Simulation summary

Co5O6 [C2/m] by r2SCAN+U -> volumetric mass density 5.84 g/cc, energy relative to competing phases 156 meV per atom
YBO₃ [P2₁2₁2₁, #19] by DFT (r2SCAN) -> volumetric mass density 4.18 g/cc, energy relative to competing phases 35 meV per atom, cohesive energy (E_coh) 7.11 eV/atom
Zn₂SrGe₂O₇ [C2/c, #15] by DFT (r2SCAN) -> volumetric mass density 4.89 g/cc, energy relative to competing phases 18 meV per atom, cohesive energy (E_coh) 4.76 eV/atom
Ni₃Ge₂Si [P6₃/mmc, #194] by DFT (r2SCAN) -> volumetric mass density 7.25 g/cc, energy relative to competing phases 79 meV per atom, cohesive energy (E_coh) 4.67 eV/atom, DOS at the Fermi level 0.43 per eV per atom